Computed values

[SevenNet-0 (machine-learned potential)] PX-phase PbTiO3: cell volume V = 615.1 Å³, number of formula units Z = 8
[GGA-PBE] Ta2NbCN2 [Amm2, No. 38]: cell volume V = 141.8 Å³, number of formula units Z = 2
[r²SCAN] Sm2RhCu [P21/m, No. 11]: cell volume V = 178.1 Å³, number of formula units Z = 2
[MACE-MPA-0 (machine-learned potential)] Gd2S3-type Sc2O3 [Pnma]: cell volume V (Z = 4) = 212.5 Å³, volume per atom = 10.62 Å³
[r²SCAN+U] Cs2Pu2O7 [C2/m, No. 12]: cell volume V (Z = 2) = 422.6 Å³, volume per atom = 19.21 Å³
[r²SCAN+rVV10] C26H31NO3 [P1, No. 1]: cell volume V (61 atoms) = 515.4 Å³
[BEEF-vdW] TaSn4S6Se4 [P3m1, No. 156]: cell volume V (15 atoms) = 392.0 Å³
[GGA-PBEsol] Mg8S3Se4Te [P4/mmm, No. 123]: cell volume V = 319.1 Å³, number of formula units Z = 1